crystal	space group	case	theory	result
i-MAX Al3W4Y2C3	-	-	r²SCAN	energy above hull 0.0 meV/atom; cohesive energy 6.50 eV/atom; states at Fermi level 0.49 per eV per atom; unenhanced Sommerfeld coefficient 13.8 mJ/(mol K²); density 9.53 g/cm³; formation energy with spin-orbit coupling -0.347 eV/atom
MgLa5	P-62m	-	r²SCAN	energy above hull 46 meV/atom; cohesive energy 3.57 eV/atom; states at Fermi level 1.47 per eV per atom; unenhanced Sommerfeld coefficient 20.82 mJ/(mol K²); density 5.72 g/cm³
SnTiHfO6	P42nm	-	r²SCAN	isochoric heat capacity (50 K) 21.6 J/(mol K); isochoric heat capacity (100 K) 63.9 J/(mol K); isochoric heat capacity (200 K) 132.3 J/(mol K); isochoric heat capacity (298 K) 169.2 J/(mol K); isochoric heat capacity (600 K) 207.0 J/(mol K); isochoric heat capacity (1000 K) 217.8 J/(mol K)
Er2Na2B2TeO10	P21/c	-	r²SCAN	isochoric heat capacity (50 K) 48 J/(mol K); isochoric heat capacity (100 K) 129 J/(mol K); isochoric heat capacity (200 K) 236 J/(mol K); isochoric heat capacity (298 K) 296 J/(mol K); isochoric heat capacity (600 K) 374 J/(mol K); isochoric heat capacity (1000 K) 403 J/(mol K)
Nb2N	Pnnm	-	PBEsol+DMFT	electronic heat capacity coefficient γ 3.762 mJ/(mol K²)
VGa2Cu3O6	P63/mcm	-	harmonic phonons (r²SCAN+U, with PBEsol+U's Born charges)	ratio of the lowest phonon gap's upper edge to its lower (1 if there is no gap) by r2SCAN+U 1.03; zero-point energy by r2SCAN+U 64.4 meV per atom; vibrational entropy at 298 K by r2SCAN+U 251 J/(mol K); harmonic heat capacity at 298 K by r2SCAN+U 230 J/(mol K)
CsIn2Te4	P-1	-	r²SCAN+rVV10, harmonic, at constant volume	harmonic heat capacity at 298 K by r2SCAN 170.8 J/(mol K)
AlNi4Y2Si3	P-4m2	under biaxial strain of -0.8% in the (001) plane	PBEsol+DMFT	electronic heat capacity coefficient γ 15.21 mJ/(mol K²)